r2SCAN meta-GGA run on Ce2N2Se [P-3m1], at 600 K finished: lattice thermal conductivity within one 100 nm grain (a) = 5.0 W/(m K), lattice thermal conductivity within one 100 nm grain (b) = 5.0 W/(m K), lattice thermal conductivity within one 100 nm grain (c) = 3.1 W/(m K)